Calculated properties

Ti4MoC5 in R-3m was studied in r²SCAN, where its mean interband ε2 from 800 to 2500 nm equals 37.
Ca3Ag4Ge4 in Immm was studied in r²SCAN, where its mean interband ε2 from 800 to 2500 nm equals 24.